BeCu2SiTe4 (I-4) by r2SCAN -> unit cell volume (Z = 2) 400.2 Å³
AlAgSiS4 (I-4) by PET-OMAD-S (machine-learned potential) -> unit cell volume 298.6 Å³, number of atoms in the cell 14
LiCl (P63mc) by PBE -> unit cell volume 84.21 Å³, number of formula units Z 2
Mn-cordierite (Al4Mn2Si5O18) by r²SCAN+U -> unit cell volume (116 atoms) 1607 Å³